Calculated properties

| crystal | symmetry | functional | result | expt. |
|---|---|---|---|---|
| monoclinic C₆H₁₆Cl₄N₄Pt | P2₁/c, no. 14 | r2SCAN+rVV10 | occupation n_2p per N atom 4.1; DOS-weighted average of E − E_VBM over occupied N 2p states -5.13 eV; occupation n_1s per H atom 0.6; DOS-weighted average of E − E_VBM over occupied H 1s states -5.60 eV; occupation n_5d per Pt atom 8.0; DOS-weighted average of E − E_VBM over occupied Pt 5d states -3.68 eV | - |
| SrRhZn3 | C2/m | DFT (r2SCAN) | density of electronic states at εF 0.42 per eV per atom | - |
| monoclinic Br6 Li4 Zn1 | Cc, no. 9 | r2SCAN+rVV10 shifted to the HSE06 gap | index of refraction at 12° to the a-axis for a wavelength of 589 nm 1.77; refractive index at 589 nm for light polarized along b 1.78; refractive index (589 nm, 29° from c) 1.79 | - |
| PBr5 | Pbcm | r2SCAN+rVV10 | E above hull 0.0 meV per atom; cohesion energy 2.17 eV per atom; mass density 3.65 g cm⁻³ | density 3.61 g/cm³ (orthorhombic, 298 K) |